Calculated properties

Within r2SCAN+rVV10, trigonal Sr9Sb3N2 (P-3m1) is found to have a volume of the unit cell of 424.3 Å³ and a number of formula units Z of 1. Within r2SCAN+U, orthorhombic La4Co3O9 (Pnma) is found to have a unit cell volume of 885.8 Å³ and a number of formula units Z of 4. Within r2SCAN+rVV10, triclinic C9H6FeO8 (P-1) is found to have a conventional cell volume (Z = 2) of 539.5 Å³ and a volume per atom of 11.24 Å³. orthorhombic Ta2VRu3Si3 (Amm2) was studied in SevenNet-0 (machine-learned potential), where its volume of the conventional unit cell equals 262.7 Å³, its number of formula units Z equals 2 and its volume per atom equals 14.60 Å³. SnZnS2 (P-3m1) was studied in TM, where its volume of the unit cell (4 atoms) equals 78.98 Å³. monoclinic Hf2Ti2Si3Ge (Pm) was studied in SevenNet-l3i5 (machine-learned potential), where its unit cell volume equals 131.9 Å³, its number of formula units Z equals 1 and its volume per atom equals 16.49 Å³. NaRhTe2 (R-3m) was studied in GGA-PBEsol, where its unit cell volume (hexagonal axes, Z = 3) equals 299.2 Å³. triclinic MgHgZn2Te3Se (P1) was studied in HSE, where its unit cell volume equals 239.9 Å³, its number of atoms in the cell equals 8 and its volume per atom equals 29.98 Å³. SnSiC2 (Cm) was studied in LDA, where its conventional cell volume (24 atoms) equals 307.9 Å³ and its volume per atom equals 12.83 Å³. Within RPBE, orthorhombic STO (SrTiO3) (Imma) is found to have a volume of the unit cell (Z = 4) of 249.3 Å³. Sc4TaNbCo6 (I4/mmm) was studied in GGA-PBEsol, where its unit cell volume equals 348.8 Å³ and its number of atoms in the cell equals 24. monoclinic ZnAl2SnN4 (Pm) was studied in GGA-PBEsol, where its volume of the unit cell equals 95.36 Å³ and its number of atoms in the cell equals 8.